Computed values

DFT-r2SCAN predicts that cerium bismuth neptunium oxide (CeBi2NpO8) in P-1 has a conventional cell volume (Z = 1) of 168.7 Å³ and a volume per atom of 14.06 Å³.

DFT-r2SCAN predicts that osmium titanium silicide (Os2TiSi) in Fm-3m has a cell volume (16 atoms) of 216.3 Å³.

DFT-r2SCAN predicts that IrN2 in P21/c has a unit cell volume of 111.1 Å³, a number of formula units Z of 4 and a volume per atom of 9.254 Å³.

DFT-r2SCAN gives RuRe2O6 in Pbcn a volume of the conventional unit cell (Z = 4) of 371.9 Å³.